Calculated properties

Task: estimate the MACE-MPA-0 (machine-learned potential) result for BeAu2GeSe4 (Ama2).
Answer: volume of the unit cell (Z = 4) 768.6 Å³ and volume per atom 24.02 Å³

Q: What does PBE give for YCuOSe (P4/nmm)?
A: The volume of the unit cell is 133.3 Å³ and the number of formula units Z is 2.

Task: estimate the r2SCAN result for Nb6W (C2/m).
Answer: volume of the unit cell 246.8 Å³ and number of formula units Z 2

Task: estimate the PET-OMat-S (machine-learned potential) result for MoW5CoIr (Pmm2).
Answer: volume of the unit cell (8 atoms) 122.8 Å³ and volume per atom 15.35 Å³

Q: What does r2SCAN give for BaYPd4 (F-43m)?
A: The volume of the unit cell is 481.3 Å³ and the number of atoms in the cell is 24.

Task: estimate the PBE result for Pb2HfSnO6 (P4/mmm).
Answer: volume of the unit cell 142.2 Å³ and number of formula units Z 1

Q: What does PBE give for VW4 (Fmmm)?
A: The volume of the unit cell is 312.8 Å³ and the number of atoms in the cell is 20.

Q: What does r2SCAN give for Hf8In (I4/mmm)?
A: The volume of the unit cell is 398.9 Å³, the number of formula units Z is 2 and the volume per atom is 22.16 Å³.

Task: estimate the r2SCAN result for CuNi2O3 (Cmcm).
Answer: volume of the unit cell 224.2 Å³ and number of formula units Z 4

Task: estimate the PBE+D3(BJ) result for AlBNAs (P-6m2).
Answer: volume of the unit cell 59.83 Å³ and number of atoms in the cell 4

Task: estimate the PBEsol result for LaCuSnS3 (P21/m).
Answer: volume of the unit cell 273.3 Å³ and number of formula units Z 2

Task: estimate the MACE-MPA-0 (machine-learned potential) result for GeCu3 (P6_3/mmc).
Answer: volume of the unit cell (Z = 2) 103.1 Å³